Task: estimate the DFT (PBEsol) result for Mg2ZnO3 (P-3m1) (+3% biaxial strain in the (0001) plane).
Answer: E(ε) − E(0) 17.96 meV/atom and direction-averaged in-plane stress σ_ip (positive for tension) 9.939 GPa

Q: What does DFT (PBE) give for a two-dimensional structure of VSe2 (vanadium diselenide) (uniaxial strain of +1% parallel to the shortest primitive vector, no Poisson relaxation) (remark: not the ground state; doubtful)?
A: The density of electronic states g(E) within roughly 0.2 eV on either side of the Fermi level is 0.473 states/eV per atom, the electron spin polarization in an energy window around E_F is -13.01 % and the maximum site-projected spin moment is 0.778 μB.